DFT (r2SCAN) gives NiCu2Ru6 [Immm] a conventional cell volume of 231.4 Å³ and a number of atoms in the cell of 18.
r²SCAN+rVV10 gives BaCaCdP2 [Cmc21] a volume of the unit cell of 524.4 Å³, a number of atoms in the cell of 20 and a volume per atom of 26.22 Å³.
DFT (r2SCAN) gives cubic Sr$_{3}$Ir$_{4}$Al$_{4}$ [I$\bar{4}$3m, No. 217] a volume of the conventional unit cell of 466.4 Å³ and a number of atoms in the cell of 22.
DFT (PBEsol) predicts that monoclinic TaNi$_{3}$ has a conventional cell volume (16 atoms) of 190.2 Å³.
DFT (r2SCAN) predicts that tetragonal Rb$_{4}$SSe [P4/mmm, No. 123] has a cell volume V of 247.4 Å³ and a number of formula units Z of 1.
DFT (r2SCAN) predicts that trigonal CsAl(SO$_{4}$)$_{2}$ [P$\bar{3}$m1, No. 164] has a volume of the conventional unit cell of 185.0 Å³, a number of formula units Z of 1 and a volume per atom of 15.42 Å³.
PBE+U gives MnAuFeO4 [Pnma] a volume of the conventional unit cell of 336.6 Å³ and a number of atoms in the cell of 28.
r²SCAN+rVV10 gives hexagonal Sc$_{2}$AsTe [P6$_{3}$/mmc, No. 194] a volume of the unit cell (8 atoms) of 180.6 Å³.